r2SCAN run on rock-salt PbSe finished: formation energy per atom = -0.68 eV/atom [measured: formation enthalpy -102.9 kJ/mol (298 K)]
r2SCAN run on Rb3YF6 (P-31c) finished: ρ = 3.24 g/cc, energy relative to competing phases = 35 meV/atom, E_coh = 4.70 eV/atom
r2SCAN+U run on CaFe2O4 (Cmc21) finished: ρ = 3.84 g/cc, energy relative to competing phases = 70 meV/atom [measured: CaFe2O4 (Pnma): density 4.68 g/cm³]
r2SCAN run on TaNb2N3 (P-6m2) finished: formation energy per atom = -1.33 eV/atom
r2SCAN, for one domain at 0 K run on Li3NbS4 (P-43m) finished: absolute c-axis piezoelectric strain coefficient d_33 = 0.0 pC/N
r2SCAN run on Zr5NiPb3 (P63/mcm) finished: net magnetic moment μ = 0.00 μB per atom
vdW-DF-cx run on Cu2AgSn (P-6m2) finished: volume per atom = 17.5 Å³/atom
r2SCAN run on CaTi2N3 (Immm) finished: formation energy per atom = -1.72 eV/atom
PBE run on HfNbTi2O8 (Pmmm) finished: lattice constant a = 3.075 angstrom, b lattice parameter = 6.678 angstrom, c-axis lattice parameter = 6.778 angstrom, ρ = 5.906 g/cc, mean NN distance = 2.015 angstrom, minimum distance from Hf to its nearest neighbors = 2.052 angstrom
r2SCAN run on Ta2WCP (Cmcm) finished: ρ = 14.45 g/cc, energy relative to competing phases = 167 meV/atom, E_coh = 7.50 eV/atom, DOS at E_F = 0.53 per eV per atom
PBEsol run on Ge2SiN4 (Cc), uniaxially strained by -3% along [010] finished: total (electronic + ionic) dielectric constant = 11.3
r2SCAN run on Zn4Be3Si3O12S (P-43n) finished: ρ = 3.73 g/cc, energy relative to competing phases = -27 meV/atom, E_coh = 5.49 eV/atom [measured: density 3.7 g/cm³ (genthelvite, calculated from cell data, X-ray density)]
r2SCAN run on Sr3Co(CN)3 (P63/m), temperature: 300 finished: cutoff MFP giving half of the total lattice thermal conductivity at 300 K by the BTE with the r2SCAN meta-GGA = 16.7 nm
r2SCAN run on Na11Te4F3 (I4mm) finished: ρ = 3.36 g/cc, energy relative to competing phases = 46 meV/atom, E_coh = 3.00 eV/atom
DD-r2SCANH with spin-orbit coupling run on LuAsO4 (I41/amd) finished: computed E_g = 7.59 eV
PBEsol run on AuPd2AgSn2 (P-3m1) finished: single-crystal elastic constant C33 = 204.2 GPa, single-crystal elastic constant C44 = 15.94 GPa, direction-averaged ω_p = 5.984 eV, free-carrier plasma energy in the ab plane = 6.567 eV, c-axis Drude plasma frequency = 4.598 eV, direction-averaged ρλ = 14.20 10⁻¹⁶ Ω m²
r2SCAN+U+rVV10 run on CrOBr (Pmmn) finished: ρ = 4.71 g/cc, energy relative to competing phases = 59 meV/atom
PBEsol+DMFT at 600 K with a fixed double counting, paramagnetic run on CoFeSeS3 (Pm), double counting: fixed, kelvin: 600 finished: gap in the paramagnetic DMFT spectral function = 0.0 eV, mass renormalisation factor within DMFT = 2.7, Sommerfeld parameter γ per f.u. in dynamical mean-field theory (DMFT) = 24.1 mJ/(mol K²), largest PM-state long-lived site magnetic moment along one axis calculated with DMFT = 0.8 μ_B, maximum root-mean-square z component of the instantaneous local moment in DMFT = 1.52 μ_B
MACE-MPA-0 (machine-learned potential) run on bcc In, Cd_In, 1 out of 32 finished: substitution energy E_sub = 0.09 eV
r2SCAN run on Gd2BeO4 (Pnma) finished: ρ = 6.82 g/cc, energy relative to competing phases = 28 meV/atom, E_coh = 6.80 eV/atom
r2SCAN run on LuPaIr2 (P21/c) finished: formation energy per atom = -1.01 eV/atom
r2SCAN run on TaCo2Al (P4/mmm) finished: lowest zone-center optical phonon frequency (negative if imaginary) = 145.7 1/cm, 300 K lattice-scattering resistivity in the basal plane = 18.52 μΩ-cm, 300 K lattice-scattering resistivity along c = 14.92 μΩ-cm, EPC constant λ = 1.050, conduction-electron mean free path at 300 K = 9.611 nm
PBEsol run on MgV2O6 (Amm2) finished: average high-frequency dielectric constant = 3.622, static refractive index n(0) averaged over directions = 1.903
linear response in r2SCAN run on Na3PtH4 (Pmmm) finished: EPC constant λ calculated with r2SCAN = 0.32